DFT results

LuHfH$_4$ [P4/mmm] was studied in DFT-r2SCAN, where its resistivity–mean free path product along the worst axis equals 51.0 ×10⁻¹⁶ Ω m². V$_2$Al$_3$ [P4/m] was studied in DFT-r2SCAN, where its resistivity–mean free path product along the worst axis equals 16.4 ×10⁻¹⁶ Ω m². Nb2WMn [P4/mmm] was studied in DFT-r2SCAN, where its resistivity–mean free path product along the worst axis equals 11.5 ×10⁻¹⁶ Ω m². Ba5Ga5Bi [P-6m2] was studied in DFT-r2SCAN, where its resistivity–mean free path product along the worst axis equals 108 ×10⁻¹⁶ Ω m². Within DFT-r2SCAN, Mg2Pd8As [P4/mmm] is found to have a resistivity–mean free path product along the worst axis of 14.4 ×10⁻¹⁶ Ω m². HfVAl [Cmcm] was studied in DFT-r2SCAN, where its resistivity–mean free path product along the worst axis equals 40.9 ×10⁻¹⁶ Ω m². Within DFT-r2SCAN, La$_3$Y$_2$Mg$_3$ [Immm] is found to have a resistivity–mean free path product along the worst axis of 36.3 ×10⁻¹⁶ Ω m² and a transport spin polarization P$_t$ of -8 %. La$_3$Ni$_2$Si$_3$ [Cmcm] was studied in DFT-r2SCAN, where its resistivity–mean free path product along the worst axis equals 48.8 ×10⁻¹⁶ Ω m².